First-principles data

[r²SCAN+D3(BJ)] BiGaSO6 (P312): volume of the conventional unit cell (9 atoms) = 100.6 Å³
[r²SCAN+U+rVV10] Cs2AgCuBr4Cl2 (I4/mmm): unit cell volume (Z = 2) = 583.6 Å³
[PET-OMat-S (machine-learned potential)] Zr2CN (P-3m1): cell volume V (Z = 1) = 50.45 Å³, volume per atom = 12.61 Å³
[r²SCAN+rVV10] AlNiCu4 (P4/mmm): cell volume = 69.43 Å³, number of formula units Z = 1, volume per atom = 11.57 Å³
[r²SCAN+SOC] Cu2HgIn2Se5 (Cm): unit cell volume = 509.1 Å³, number of atoms in the cell = 20
[r2SCAN meta-GGA] Cu5Te4 (P4mm): unit cell volume = 193.6 Å³, number of atoms in the cell = 9
[r2SCAN meta-GGA] Sr2TlTaO6 (Fm-3m): volume of the conventional unit cell = 574.1 Å³, number of formula units Z = 4
[r2SCAN meta-GGA] AgBiF9 (P1): unit cell volume = 158.5 Å³, number of formula units Z = 1
[DFT (PBEsol)] TaTiPd2Cu2Al2 (P-4m2): conventional cell volume (8 atoms) = 114.7 Å³, volume per atom = 14.33 Å³
[r2SCAN meta-GGA] Ti4GaSiN2 (P-6m2): volume of the conventional unit cell (8 atoms) = 100.6 Å³
[r²SCAN+U] NaAgMoF6 (P-31c): unit-cell volume (18 atoms) = 265.5 Å³, volume per atom = 14.75 Å³
[MS0] HgS (P63/mmc) (remark: doubtful: it relaxed to a cell whose proportions differ from the given one's by over 8%): unit cell volume = 108.2 Å³, number of formula units Z = 2, volume per atom = 27.06 Å³
[HSE06 hybrid DFT] Mg5TiSn2 (C222): conventional cell volume = 340.9 Å³, number of formula units Z = 2
[EAM (force field)] TaAu2Cu (P4/mmm) (remark: doubtful: it relaxed to a cell whose proportions differ from the given one's by over 8%): unit cell volume = 65.72 Å³, number of atoms in the cell = 4
[r2SCAN meta-GGA] LaNiZnGa (R3m): cell volume (hexagonal axes, 12 atoms) = 237.7 Å³
[r2SCAN meta-GGA] Fe3MoO6 (R3): unit cell volume (hexagonal axes, 30 atoms) = 311.7 Å³